Computed values

Crystal & Symmetry & Case & Method & Remark & Result & measured \\
\hline
SrBe(OH)4 & I41/acd & - & DFT-r2SCAN & - & effective mass of holes in the a–b plane 9.1 m_0; hole eff. mass (c direction) 1.4 m_0 & - \\
B2 TiNi & Pm-3m & - & revPBE+D3 & - & formation energy per atom -0.37 eV atom⁻¹ & formation enthalpy = -15.9 kcal/mol (CsCl type, 298 K) \\
Hf2Nb2C3 & C2/m & - & Ziman's formula (on r²SCAN's electron-phonon coupling, with PBEsol's spin-orbit correction) & - & relative increase in electron-phonon resistivity with temperature at 300 K in r²SCAN (spin-orbit correction included, if any) 0.448 % per K & - \\
Y3MnO6 & P2/c & - & r²SCAN+U & - & energy above the convex hull of competing phases 53 meV/atom & - \\
quartz-type BPO4 & P3121 & - & DFT-r2SCAN & - & ordinary index of refraction n_o (E ⊥ c) 1.635; refractive index for light polarized along the c axis 1.650 & refractive index = 1.636 (quartz type, single crystal, at 589 nm, in the basal plane), refractive index = 1.647 (quartz type, single crystal, at 589 nm, along c) \\
MnZrO4 & P2/c & - & r²SCAN+U & - & VB1–VB2 splitting in the spin channel of the VBM 0.04 eV & - \\
BaMg8Al4 & I4/mmm & - & DFT-r2SCAN & - & average DOS within approximately ±0.4 eV of the Fermi level 0.361 states/eV per atom & - \\
amorphous Co44Fe43B13 & - & - & DFT-r2SCAN & a learned potential made the glass & harmonic specific heat at 100 K 0.236 J/g·K; harmonic specific heat at 150 K 0.327 J/g·K; harmonic specific heat at 200 K 0.379 J/g·K; harmonic specific heat at 250 K 0.410 J/g·K; harmonic specific heat at 300 K 0.430 J/g·K; harmonic specific heat at 400 K 0.452 J/g·K & - \\
Hf6TiMnPd4 & I4mm & - & PBEsol+DMFT & not the ground state & maximum dynamically screened moment of a d shell in the paramagnetic state 3.351 μB; maximum short-time (τ = 0) d-shell moment 3.562 μB & - \\
CsCl-type ThSb & - & - & r²SCAN+rVV10 & - & shortest Th–Sb bond length 3.34 Å & - \\
ordered Hf0.5Zr0.5O2 & Pc & F–Sr defect pair (F_O–Sr_Hf), ordered alloy structure & DFT-r2SCAN & - & binding energy for F_O^• + Sr_Hf′′ ⇌ (F_O–Sr_Hf)′ (> 0 is attractive) 0.77 eV & - \\
LaPb3 (100)/Sb2S3 (100) stack & - & - & r²SCAN+rVV10 & - & shortest nearest-neighbor distance across the interface 2.84 Å; interface dipole Δ -1.20 eV & - \\
Ti2MoTe2S4 & R-3m & - & r²SCAN+rVV10 & - & G-modulus 28 GPa; tensile modulus 69 GPa & - \\
LaRhPdGe2 & P4/nmm & - & DFT-r2SCAN & - & lanthanum electric field gradient (V_zz) 1.94 ×10²¹ V/m²; electric field gradient asymmetry η at the lanthanum nucleus 0.00; size of the La NMR quadrupolar coupling C_Q 9.65 MHz; highest nuclear quadrupole resonance frequency of lanthanum 2.07 MHz; rhodium electric field gradient (V_zz) -1.32 ×10²¹ V/m²; electric field gradient asymmetry η at the rhodium nucleus 0.00 & - \\
Sc3S4 & I4/mmm & - & DFT-HSE06 & - & average DOS within approximately ±0.2 eV of the Fermi level 0.218 states/eV per atom; Hill shear modulus 60.52 GPa; E_Hill 148.1 GPa; C11 212.7 GPa; C12 33.30 GPa; C13 28.14 GPa & - \\
ZrSnSSe3 & - & sheet & DFT-r2SCAN & - & average nearest-neighbor distance ⟨d_NN⟩ 2.608 Å; thickness d from the bottommost to the topmost atom 3.113 Å; unit cell dimension a 3.768 Å; cell length b 6.697 Å; mean Zr-site bond distance (CN = 6) 2.677 Å & - \\